RuNi2Ag (R-3m) by r2SCAN → unit-cell volume (hexagonal axes, 12 atoms) 155.8 Å³